When CoPS (P213) is calculated with HSE06, the unit cell volume (12 atoms) is 155.8 Å³.
We ran LDA on tetragonal MgHg3Te4 (#115) and found that its unit cell volume is 263.9 Å³ and its number of formula units Z is 1.
We ran rev-vdW-DF2 on rock-salt NbC and found that its unit cell volume (Z = 4) is 90.57 Å³ and its volume per atom is 11.32 Å³.
We ran r2SCAN on rhombohedral Ti3Co4Ga (#166) and found that its unit cell volume (hexagonal axes, 24 atoms) is 307.0 Å³ and its volume per atom is 12.79 Å³.
We ran PBE+D3 on trigonal Te (P3121) and found that its unit cell volume (3 atoms) is 102.0 Å³.
We ran PBEsol on Cd3PFI2 (Pm) and found that its unit cell volume is 221.7 Å³, its number of atoms in the cell is 7 and its volume per atom is 31.67 Å³.
When monoclinic MgZnCd2Te4 (#8) is calculated with PET-MAD-S 1.6+D3(BJ) (machine-learned potential), the unit cell volume is 517.8 Å³, the number of formula units Z is 2 and the volume per atom is 32.37 Å³.
We ran r2SCAN on triclinic Ba4ZrN4 (#2) and found that its unit cell volume (18 atoms) is 406.3 Å³.
When tetragonal BaAuGe3 (#107) is calculated with r2SCAN+rVV10, the unit cell volume (Z = 2) is 223.8 Å³.
We ran PET-MAD-S 1.6 (machine-learned potential) on Ta5MoPt2 (P-4m2) and found that its unit cell volume (8 atoms) is 134.3 Å³.
When orthorhombic MnRh5 (#65) is calculated with r2SCAN, the unit cell volume (12 atoms) is 164.8 Å³ and the volume per atom is 13.73 Å³.
We ran r2SCAN on orthorhombic NaSc(BH4)4 (#63) and found that its unit cell volume is 852.7 Å³ and its number of formula units Z is 4.